Crystal & Symmetry & Theory & Remark & Result & expt. \\
\hline
KV2O4(IO3)3 & #46 & r²SCAN & - & energy above hull 4 meV/atom; cohesive energy 3.94 eV/atom; density 4.22 g/cm³; formation energy with spin-orbit coupling -1.253 eV/atom & - \\
Ba2SrUO6 & #148 & r²SCAN & - & energy above hull 7 meV/atom; cohesive energy 6.18 eV/atom; density 6.63 g/cm³; formation energy with spin-orbit coupling -3.366 eV/atom & Ba2SrUO6 (perovskite type): formation enthalpy = -3257.3 kJ/mol (298.15 K, solution calorimetry) \\
orthorhombic SiS2 & Ibam & r²SCAN+rVV10 & - & energy above hull 7 meV/atom; cohesive energy 4.40 eV/atom; density 2.10 g/cm³ & cohesive energy = 4.21 eV per atom (heats of formation), density = 2020 kg/m³ (298 K) \\
K2LaNpS4 & #10 & r²SCAN+rVV10 & - & energy above hull 1 meV/atom; cohesive energy 4.98 eV/atom; density 4.33 g/cm³; formation energy with spin-orbit coupling -2.026 eV/atom & - \\
Ba2Te3 & P-1 & r²SCAN+rVV10 & - & energy above hull 72 meV/atom; cohesive energy 4.03 eV/atom; density 5.24 g/cm³; formation energy with spin-orbit coupling -1.627 eV/atom & - \\
TlZnSbSe3 & #11 & r²SCAN+rVV10 & - & energy above hull 49 meV/atom; cohesive energy 2.98 eV/atom; density 6.20 g/cm³; formation energy with spin-orbit coupling -0.458 eV/atom & - \\
Dy5(BO3)2F9 & #15 & r²SCAN & 4f levels left out & energy above hull 12 meV/atom; density 7.31 g/cm³ & - \\
Cs2Rb3InCl6 & #12 & r²SCAN+rVV10 & - & energy above hull 58 meV/atom; cohesive energy 3.26 eV/atom; density 3.22 g/cm³ & - \\
zinc(II) fluoride & #137 & r²SCAN & - & energy above hull 64 meV/atom; cohesive energy 3.60 eV/atom; density 5.15 g/cm³ & ZnF2 (P42/mnm): cohesive energy = 244.8 kcal/mol; ZnF2 (tetragonal, P42/mnm): density = 4.9 g/cm³ \\
LiCrHfSe4 & #10 & r²SCAN & - & energy above hull 5 meV/atom; cohesive energy 4.38 eV/atom; density 5.92 g/cm³; formation energy with spin-orbit coupling -1.298 eV/atom & - \\
GdCrIrO6 & P-31c & r²SCAN+U & - & energy above hull 51 meV/atom; density 7.46 g/cm³; formation energy with spin-orbit coupling -2.146 eV/atom & - \\
KTl2MnCl6 & #2 & r²SCAN+U+rVV10 & - & energy above hull 80 meV/atom; density 4.22 g/cm³; formation energy with spin-orbit coupling -1.382 eV/atom & - \\
NH4V(NH3)O(PO4) & #4 & r²SCAN+U+rVV10 & - & energy above hull 0.0 meV/atom; density 2.40 g/cm³ & - \\
Cs3Ge2BO7 & #15 & r²SCAN & - & energy above hull 0.0 meV/atom; cohesive energy 4.85 eV/atom; density 4.67 g/cm³ & - \\
PbGa2NpCl8 & #10 & r²SCAN+rVV10 & - & energy above hull 188 meV/atom; cohesive energy 3.54 eV/atom; density 3.92 g/cm³; formation energy with spin-orbit coupling -1.458 eV/atom & - \\
Li2AgP2O7 & #15 & r²SCAN & - & energy above hull 0.0 meV/atom; cohesive energy 4.83 eV/atom; density 3.14 g/cm³ & - \\
Rb2SiSe2S & #12 & r²SCAN+rVV10 & - & energy above hull 0.0 meV/atom; cohesive energy 3.70 eV/atom; density 3.40 g/cm³ & - \\
C6H14Cr3N2O10 & #2 & r²SCAN+U+rVV10 & - & energy above hull 403 meV/atom; density 2.23 g/cm³ & - \\
C10H8Br2Cl2CuN2 & #14 & r²SCAN+rVV10 & - & energy above hull 306 meV/atom; cohesive energy 4.69 eV/atom; density 2.25 g/cm³ & - \\
Ba2ZrW2N6 & #166 & r²SCAN & - & energy above hull 39 meV/atom; cohesive energy 6.02 eV/atom; density 6.87 g/cm³; formation energy with spin-orbit coupling -1.062 eV/atom & - \\
KYHgS3 & #63 & r²SCAN+rVV10 & - & energy above hull 68 meV/atom; cohesive energy 4.02 eV/atom; density 4.62 g/cm³; formation energy with spin-orbit coupling -1.493 eV/atom & - \\
Li2U3O7(PO4)2 & #141 & r²SCAN & - & energy above hull 0.0 meV/atom; cohesive energy 6.07 eV/atom; density 5.31 g/cm³; formation energy with spin-orbit coupling -2.952 eV/atom & - \\
NaTl2TmF6 & #12 & r²SCAN & 4f levels left out & energy above hull 20 meV/atom; density 7.11 g/cm³; formation energy with spin-orbit coupling -3.134 eV/atom & - \\
C17H18N2O & #2 & r²SCAN+rVV10 & - & energy above hull 165 meV/atom; cohesive energy 4.97 eV/atom; density 1.31 g/cm³ & - \\
ordered Sr3.5Ca0.5PdO6 & #155 & r²SCAN & - & energy above hull 0.0 meV/atom; cohesive energy 5.07 eV/atom; density 5.51 g/cm³ & - \\
Pb2InGaS5 & #36 & r²SCAN & - & energy above hull 3 meV/atom; cohesive energy 3.60 eV/atom; density 5.95 g/cm³; formation energy with spin-orbit coupling -0.698 eV/atom & - \\
Li5NBr2 & #71 & r²SCAN & - & energy above hull 0.0 meV/atom; cohesive energy 3.04 eV/atom; density 2.52 g/cm³ & - \\
Cs7Fe2O8 & #14 & r²SCAN+U & - & energy above hull 0.0 meV/atom; density 4.87 g/cm³ & - \\
Mg2CoH4 & #63 & r²SCAN & - & energy above hull 37 meV/atom; cohesive energy 2.74 eV/atom; density 2.88 g/cm³ & - \\
Ba3Cu2O4Cl2 & #51 & r²SCAN & - & energy above hull 0.0 meV/atom; cohesive energy 4.72 eV/atom; density 5.35 g/cm³ & density = 5.38 g/cm³ (single crystal, 293 K, X-ray density, single-crystal X-ray diffraction) \\
LiTl2ScCl6 & #225 & r²SCAN+rVV10 & - & energy above hull 0.0 meV/atom; cohesive energy 3.80 eV/atom; density 4.58 g/cm³; formation energy with spin-orbit coupling -1.915 eV/atom & LiTl2ScCl6 (phase not stated): density = 4.43 g/cm³ (single crystal, undoped) \\
Rb2ReI4Br2 & #12 & r²SCAN+rVV10 & - & energy above hull 2 meV/atom; cohesive energy 3.01 eV/atom; density 5.13 g/cm³; formation energy with spin-orbit coupling -0.940 eV/atom & - \\